Task: estimate the r2SCAN+rVV10 result for NaGdAg8Cd2Sn4Se8S8 (C2, #5) (remark: the magnetic order is undecided).
Answer: largest atom-resolved magnetic moment 6.96 μ_B, μ_0M_s 0.10 T and ferromagnetic stabilization energy relative to the lowest competing magnetic order -1 meV per magnetic atom

Task: estimate the r2SCAN result for Ca3LaPd8 (R3m, #160).
Answer: average partial charge on calcium by Bader partitioning 1.36 e, average partial charge on lanthanum by Bader partitioning 1.48 e and average partial charge on palladium by Bader partitioning -0.70 e

Task: estimate the r2SCAN result for La3RuIn (P21/m, #11).
Answer: In quadrupolar coupling magnitude 17.3 MHz and highest In NQR frequency 2.82 MHz

Q: What does r2SCAN give for La6As3PSe2 (C2/m)?
A: The density of states within about 0.4 eV of the Fermi energy is 0.317 states/eV per atom, the Hill-averaged shear modulus GH is 42.55 GPa, the Hill Young's modulus EH is 106.6 GPa, the Poisson's ratio νH in the Hill approximation is 0.253, the polycrystalline longitudinal elastic wave velocity vl is 4.649 km s⁻¹ and the aggregate shear-wave velocity VS is 2.675 km s⁻¹.

Q: What does r2SCAN give for a (001)-oriented Ca5Cu6O12 surface (P2/c, #13) (terminated by a half-occupied layer of Cu over O and Ca)?
A: The azimuthally averaged tensile surface stress is 0.4 N/m.

Task: estimate the r2SCAN result for LaZn2Al6 (P4/mmm, #123).
Answer: density of states at the Fermi level 0.54 per eV per atom

Q: What does r2SCAN+U give for Ba3Fe2ScO9 (P-3m1)?
A: The volume dependence of the magnetic moment, ∂ln m/∂ln V is 0.70 and the bulk modulus under hydrostatic loading is 135 GPa.

Q: What does r2SCAN-L give for TaVMoRu (P4mm, #99)?
A: The density of states within about 0.2 eV of the Fermi energy is 0.421 states/eV per atom and the average electron speed at the Fermi level is 3.657 10⁵ m/s.